Computed values

| compound | symmetry | case | functional | calculated Eg [eV] |
|---|---|---|---|---|
| Ca1 Eu2 O6 Os1 | No. 14 | - | r2SCAN | 0.0 |
| Au3 P3 V2 | No. 59 | - | r2SCAN+rVV10 | 0.0 |
| Pd1 Ru1 Si2 | No. 123 | - | HSE06 | 0.0 |
| Ag1 Cu1 Ge1 Hg1 Se4 | No. 82 | - | r2SCAN | 0.0 |
| Cu1 In1 Mo2 O8 | No. 15 | - | HSE06 | 1.2 |
| Ba2 O7 Ta2 | No. 227 | - | HSE06 | 2.4 |
| LaAgGaAl2 | Imm2 | - | r2SCAN | 0.0 |
| C2H5CuO4P | No. 14 | - | HSE06 | 4.2 |
| Cl8 In2 V3 | No. 12 | - | HSE06 | 3.2 |
| C12H17N3O3 | P-1 | - | HSE06 | 2.8 |
| rock salt ScSe | - | under biaxial strain of -4.5% in the (111) plane, other dimensions fixed | WC | 0.0 |
| Ca1 Ga2 O4 | No. 63 | - | DSH | 5.6 |
| Bi2 Br2 Cu1 La1 O4 | No. 119 | - | HSE06 | 1.7 |
| Au1 Mn2 Pd1 | No. 47 | - | r2SCAN | 0.0 |
| Ag3 Cl5 Fr2 | No. 12 | - | DD-r2SCANH | 5.3 |
| Ba3SrNb2O9 | P-3m1 | - | LDA | 3.0 |